formula, symmetry, system, functional, remark, result, observed
melt-quenched amorphous AlHfZrTiOx (Al:Hf:Zr:Ti = 52:24:16:8), -, -, r2SCAN+rVV10, a learned potential made the glass, vibrational entropy at 300 K 1.96 k_B per atom; zero-point energy 79.6 meV/atom, -
Sc4Ni2RhIn, R-3m, -, r2SCAN, -, energy above hull 75 meV/atom; cohesive energy 4.74 eV/atom; states at Fermi level 0.31 per eV per atom; unenhanced Sommerfeld coefficient 5.84 mJ/(mol K²); density 6.07 g/cm³, -
La8AgGa2, C2/m, -, r2SCAN, -, energy above hull 28 meV/atom; cohesive energy 3.93 eV/atom; states at Fermi level 0.88 per eV per atom; unenhanced Sommerfeld coefficient 22.9 mJ/(mol K²); density 6.53 g/cm³, -
SbRh3, Pm-3m, -1.2% biaxial strain parallel to (001), PBEsol+DMFT, -, electronic heat capacity coefficient γ 4.740 mJ/(mol K²), -
NiTi2O5, Cmcm, -, r2SCAN+U, -, isochoric heat capacity (50 K) 13.6 J/(mol K); isochoric heat capacity (100 K) 53.6 J/(mol K); isochoric heat capacity (200 K) 116.0 J/(mol K); isochoric heat capacity (298 K) 149.6 J/(mol K); isochoric heat capacity (600 K) 184.0 J/(mol K); isochoric heat capacity (1000 K) 193.6 J/(mol K), -
Cu2MnSbO4, P-3m1, -, r2SCAN+U, -, energy above hull 335 meV/atom; states at Fermi level 0.27 per eV per atom; unenhanced Sommerfeld coefficient 5.04 mJ/(mol K²); density 5.51 g/cm³; formation energy with spin-orbit coupling -1.041 eV/atom, -
MgLaRhSi2, I-4m2, -, PBEsol+DMFT, -, electronic heat capacity coefficient γ 4.215 mJ/(mol K²), -
Tl3Cr2Cl7, I4/mmm, -, r2SCAN+U+rVV10, -, energy above hull 22 meV/atom; states at Fermi level 0.16 per eV per atom; unenhanced Sommerfeld coefficient 4.6 mJ/(mol K²); density 5.22 g/cm³; formation energy with spin-orbit coupling -1.210 eV/atom, -
ZnPt(CN)4, P42/mcm, -, r2SCAN, -, isochoric heat capacity (50 K) 45 J/(mol K); isochoric heat capacity (100 K) 90 J/(mol K); isochoric heat capacity (200 K) 147 J/(mol K); isochoric heat capacity (298 K) 176 J/(mol K); isochoric heat capacity (600 K) 209 J/(mol K); isochoric heat capacity (1000 K) 226 J/(mol K), -
SrCaZnSbAs, Cmc21, -, r2SCAN+rVV10, -, isochoric heat capacity (50 K) 48.0 J/(mol K); isochoric heat capacity (100 K) 91.5 J/(mol K); isochoric heat capacity (200 K) 114.5 J/(mol K); isochoric heat capacity (298 K) 120.0 J/(mol K); isochoric heat capacity (600 K) 123.5 J/(mol K); isochoric heat capacity (1000 K) 124.5 J/(mol K), -
Pt5NiGeSi2, Amm2, "(010) surface, slab thickness = 5.8 Å", PBEsol+DMFT, -, electronic heat capacity coefficient γ 12.150 mJ/(mol K²), -
Y5IrIn4, P4/mmm, -, r2SCAN, -, energy above hull 34 meV/atom; cohesive energy 4.40 eV/atom; states at Fermi level 0.45 per eV per atom; unenhanced Sommerfeld coefficient 10.6 mJ/(mol K²); density 7.23 g/cm³; formation energy with spin-orbit coupling -0.669 eV/atom, -
Pt3NiTe8, R-3m, on the lattice of Pt3NiSe8, PBEsol+DMFT, -, electronic heat capacity coefficient γ 15.18 mJ/(mol K²), -
chi-WCo3, -, -, r2SCAN, -, isochoric heat capacity (50 K) 15.2 J/(mol K); isochoric heat capacity (100 K) 50.8 J/(mol K); isochoric heat capacity (200 K) 82.4 J/(mol K); isochoric heat capacity (298 K) 91.2 J/(mol K); isochoric heat capacity (600 K) 97.6 J/(mol K); isochoric heat capacity (1000 K) 98.8 J/(mol K), -
LiTl2RhBr6, P-3m1, -, r2SCAN+rVV10, -, vibrational entropy (50 K) 119 J/(mol K); vibrational entropy (100 K) 231 J/(mol K); vibrational entropy (200 K) 379 J/(mol K); vibrational entropy (298 K) 473 J/(mol K); vibrational entropy (600 K) 644 J/(mol K); vibrational entropy (1000 K) 771 J/(mol K), -
Co2FeO4, Imma, -, r2SCAN+U, -, isochoric heat capacity (50 K) 11.2 J/(mol K); isochoric heat capacity (100 K) 41.3 J/(mol K); isochoric heat capacity (200 K) 97.3 J/(mol K); isochoric heat capacity (298 K) 129.5 J/(mol K); isochoric heat capacity (600 K) 161.0 J/(mol K); isochoric heat capacity (1000 K) 169.4 J/(mol K), Co2FeO4 (Fd-3m): heat capacity = 150 J/(mol K) (298 K)